DFT results

russellite Bi2WO6 was studied in DFT-r2SCAN, where its electronic permittivity equals 5.68, its lowest optical vibration at Γ equals 36 cm⁻¹, its highest vibration at Γ, with the longitudinal shift equals 985 cm⁻¹ and its mean frequency of the polar vibrations equals 80 cm⁻¹. Ag4Cu3F10 (silver copper fluoride) (No. 139) was studied in PBEsol+U (remark: has imaginary modes), where its electronic permittivity equals 3.51, its refractive index equals 1.87, its birefringence equals 0.079, its reflectance below the gap equals 0.092, its electronic polarisability equals 23.9 Å³ per formula unit and its highest polar longitudinal frequency equals 542 cm-1. WO3 (tungsten oxide) (No. 176) was studied in r2SCAN+U, where its electronic permittivity equals 3.41, its lowest optical vibration at Γ equals 37 cm⁻¹, its highest vibration at Γ, with the longitudinal shift equals 1057 cm⁻¹, its lowest polar vibration equals 98 cm⁻¹ and its static birefringence equals 0.51. In the lab, WO3 (P21/c) shows an electronic permittivity of 5 (300 K). YMgInS4 (yttrium magnesium indium sulfide) (No. 74) was studied in DFT-r2SCAN, where its electronic permittivity equals 5.70, its ionic permittivity equals 6.84, its refractive index equals 2.39, its birefringence equals 0.050, its reflectance below the gap equals 0.168 and its electronic polarisability equals 23.9 Å³ per formula unit. Within DFT-HSE06, In5S5Br (Pmn21) is found to have an electronic permittivity of 7.06, a refractive index of 2.66, a birefringence of 0.083, a reflectance below the gap of 0.205 and an electronic polarisability of 43.7 Å³ per formula unit. Within DFT-HSE06, Co(NH3)2Cl2 (No. 12) is found to have an electronic permittivity of 2.90, a refractive index of 1.70, a birefringence of 0.091, a reflectance below the gap of 0.067 and an electronic polarisability of 10.8 Å³ per formula unit. LiAsF6·H2O (No. 74) was studied in DFT-r2SCAN, where its electronic permittivity equals 1.96, its ionic permittivity equals 2.71, its refractive index equals 1.40, its birefringence equals 0.011, its reflectance below the gap equals 0.028 and its electronic polarisability equals 6.90 Å³ per formula unit. Within DFT-HSE06, Ca2SnO4 (Cmce) is found to have an electronic permittivity of 3.44, a refractive index of 1.86, a birefringence of 0.034, a reflectance below the gap of 0.090 and an electronic polarisability of 10.2 Å³ per formula unit.